{"compound": "molybdenum dioxide (100) [P42/mnm] grown on gallium oxide (100) [C2/m]", "method": "r²SCAN+rVV10", "minimum interfacial distance [Å]": 2.46, "interface dipole [eV]": -0.277}
{"compound": "Lu2Co7", "space_group": "R-3m", "method": "r2SCAN", "Bader partial charge averaged over Lu sites [e]": 1.53, "Bader partial charge averaged over Co sites [e]": -0.44}
{"compound": "LaWN3", "space_group": "Amm2", "method": "r2SCAN", "orbital-resolved DOS at E_F for La 5d (eV⁻¹ per La atom)": 0.021, "orbital-resolved DOS at E_F for La 4f (eV⁻¹ per La atom)": 0.017, "orbital-resolved DOS at E_F for W 5d (eV⁻¹ per W atom)": 0.047, "orbital-resolved DOS at E_F for N 2p (eV⁻¹ per N atom)": 0.079}
{"compound": "Co2Ge3", "space_group": "C2/c", "method": "r2SCAN", "orbital-resolved DOS at E_F for Co 3d (eV⁻¹ per Co atom)": 0.53, "orbital-resolved DOS at E_F for Ge 4s (eV⁻¹ per Ge atom)": 0.025, "orbital-resolved DOS at E_F for Ge 4p (eV⁻¹ per Ge atom)": 0.13}
{"compound": "PbCdSe2", "space_group": "R3m", "method": "rVV10", "lowest Γ-point phonon frequency excluding acoustic modes (imaginary reported as negative) [1/cm]": 25.30}
{"compound": "Ca2CuSb2O8", "space_group": "C2/m", "method": "r²SCAN+U", "remark": "the magnetic order is undecided", "largest site-resolved magnetic moment [μB]": 0.72, "J_s [T]": 0.07, "ferromagnetic stabilization energy relative to the lowest competing magnetic order [meV per magnetic atom]": 0.0}
{"compound": "PdAl2", "space_group": "Pnma", "system": "Al-site Cd (Cd_Al) (10-fold site), 1 of 16 replaced", "method": "r2SCAN", "N(E) within ~0.4 eV of E_F [states/eV per atom]": 0.158}
{"compound": "Ra2MgAs2", "space_group": "Ibam", "method": "r²SCAN+rVV10", "hull distance [meV per atom]": 0.0, "cohesive energy E_c [eV per atom]": 3.42, "mass per unit volume [g cm⁻³]": 6.15, "ΔE_f with SOC [eV per atom]": -1.166}
{"compound": "Sc3C2", "space_group": "R-3c", "method": "PET-OMAD-S (machine-learned potential)", "lowest Γ-point phonon frequency excluding acoustic modes (imaginary reported as negative) [1/cm]": 195.9}
{"compound": "Ba(O2)3", "space_group": "C2/c", "method": "r2SCAN", "average linear thermal expansion coefficient at 100 K [×10⁻⁶ K⁻¹]": 36.0, "average linear thermal expansion coefficient at 200 K [×10⁻⁶ K⁻¹]": 47.0, "average linear thermal expansion coefficient at room temperature [×10⁻⁶ K⁻¹]": 49.0}
{"compound": "CaYAgSe3", "space_group": "P21/m", "method": "HSE06", "calculated band gap E_g [eV]": 1.55}
{"compound": "La8CoIn3", "space_group": "P63mc", "method": "r2SCAN", "Bader partial charge averaged over La sites [e]": 0.90, "Bader partial charge averaged over Co sites [e]": -1.83, "Bader partial charge averaged over In sites [e]": -1.80}
{"compound": "K2Pb2S3", "space_group": "I213", "method": "r²SCAN+rVV10", "shortest Pb–S bond length [Å]": 2.70, "shortest K–S bond length [Å]": 3.07}
{"compound": "quartz-type gallium orthoarsenate", "method": "r2SCAN", "Raman shift of the strongest line [1/cm]": 422, "percentage share of the strongest Raman line in the spectrum's area": 52, "absolute Raman scattering efficiency of the strongest line [×10⁻⁹ per cm per sr]": 220, "total Raman scattering efficiency [×10⁻⁹ per cm per sr]": 410, "directionally averaged high-frequency permittivity": 2.91}
{"compound": "La6As3TeSe2", "space_group": "P-1", "system": "neutral As-site vacancy (V_As) (site 2 of 2), relative to the pure elements, supercell of 36 atoms", "method": "r2SCAN", "E_form [eV]": 4.57}
{"compound": "β-gallia", "space_group": "C2/m", "system": "Ga-site Be complexed with Ga-site Zr (Be_Ga–Zr_Ga)", "method": "PBE0", "donor level (+/0) above E_v [eV]": 1.07}
{"compound": "Ba2Cu6As3", "space_group": "P-62m", "method": "r2SCAN", "electric field gradient (EFG) V_zz at barium nuclei [×10²¹ V/m²]": 0.29, "asymmetry parameter η of the Ba EFG tensor": 0.00, "unsigned quadrupole coupling constant (QCC) of Ba [MHz]": 1.68, "highest Ba NQR frequency [MHz]": 0.838, "electric field gradient (EFG) V_zz at arsenic nuclei [×10²¹ V/m²]": 4.43, "asymmetry parameter η of the As EFG tensor": 0.28}
{"compound": "K2Co3V2O8(OH)2", "space_group": "C2/m", "method": "r²SCAN+U and HSE06", "frequency ω of the strongest infrared-active mode [1/cm]": 3562, "absolute infrared intensity of the most intense band [km/mol]": 2962, "total integrated IR intensity [km/mol]": 13194, "largest ω_LO among the polar modes [1/cm]": 3589}
{"compound": "RbPb2P5O15", "space_group": "Pc", "method": "r2SCAN", "number of 3p electrons per phosphorus atom in filled states": 1.2, "DOS-weighted average of E − E_VBM over occupied P 3p states [eV]": -5.88, "number of 2p electrons per oxygen atom in filled states": 5.0, "DOS-weighted average of E − E_VBM over occupied O 2p states [eV]": -3.10}
{"compound": "Rb2TlVI6", "space_group": "R-3", "method": "r²SCAN+U+rVV10", "separation of the two highest valence bands in the VBM spin channel [eV]": 0.00}
{"compound": "wurtzite zinc(II) selenide", "space_group": "P63mc", "method": "r²SCAN with HSE06 band edges", "p-type Fermi-level pinning energy relative to the valence band maximum [eV]": -0.60, "depth of the n-type pinning level below E_C [eV]": -0.08}
{"compound": "SrSbO3(2-1-13) surface", "space_group": "R-3", "method": "r2SCAN", "remark": "perhaps lowered by a distortion", "surface formation energy [J/m²]": 0.33}
{"compound": "plutonium arsenide", "space_group": "Fm-3m", "method": "r²SCAN+rVV10", "remark": "metallic, and in good metals electrons carry most of the heat", "B/G ratio": 1.46, "longitudinal sound velocity [km s⁻¹]": 3.58, "transverse speed of sound [km s⁻¹]": 2.14, "average sound velocity [km s⁻¹]": 2.37, "θ_Debye [K]": 238, "κ_L,min [W/m-K]": 0.50}
{"compound": "Cu2SiSeS2(100) surface", "space_group": "Imm2", "system": "Cu2SiSeS2-terminated, with Cu2SiSeS2 beneath", "method": "r2SCAN", "unoccupied surface-state depth (E_c − E_ss) [eV]": 0.19, "directionally averaged tensile surface stress [N/m]": 0.7}
{"compound": "CaAu2", "space_group": "Imma", "method": "r2SCAN", "bulk elastic modulus [GPa]": 76}
{"compound": "YAcGeO5", "space_group": "C2/c", "method": "r2SCAN", "number of 4d electrons per yttrium atom in filled states": 1.2, "DOS-weighted average of E − E_VBM over occupied Y 4d states [eV]": -2.25, "number of 6d electrons per actinium atom in filled states": 1.0, "DOS-weighted average of E − E_VBM over occupied Ac 6d states [eV]": -2.42, "number of 5f electrons per actinium atom in filled states": 0.4, "DOS-weighted average of E − E_VBM over occupied Ac 5f states [eV]": -1.84}
{"compound": "Sr2Cu(HSeO3)2(SeO3)2", "space_group": "P-1", "method": "r²SCAN+rVV10", "bulk elastic modulus [GPa]": 44}
{"compound": "GeSeS", "space_group": "P21/c", "system": "T = 300 K", "method": "r²SCAN+rVV10", "lattice thermal conductivity [W/m-K]": 2.5, "monoisotopic lattice thermal conductivity [W/m-K]": 2.6, "lattice thermal conductivity including grain-boundary scattering (100 nm grains) [W/m-K]": 1.8, "phononic thermal diffusivity [mm²/s]": 1.7, "constant-volume heat capacity [MJ/(m³ K)]": 1.46, "anharmonic phonon line width in % of frequency (heat-capacity-weighted average)": 1.1}
{"compound": "Ag5Cu4(010) surface", "space_group": "Fmm2", "system": "d_slab = 11.8 Å", "method": "r2SCAN", "work function Φ [eV]": 4.27}
{"compound": "ScRhSb", "space_group": "Pnma", "method": "r2SCAN", "Bader partial charge averaged over Sc sites [e]": 1.59, "Bader partial charge averaged over Rh sites [e]": -1.17, "Bader partial charge averaged over Sb sites [e]": -0.42}
{"compound": "AgCd2GaS4", "space_group": "I-42m", "method": "an optimally tuned hybrid with spin-orbit coupling", "calculated band gap E_g [eV]": 2.56, "expt.": "AgCd2GaS4 (orthorhombic, Pmn21): optical gap = 2.15 eV (300 K)"}
{"compound": "PbGe", "space_group": "Pmm2", "system": "on the lattice of SnGe", "method": "r2SCAN", "⟨d_NN⟩ [Å]": 2.608, "mean distance d_avg of the 4 nearest atoms from the Pb site [Å]": 2.706}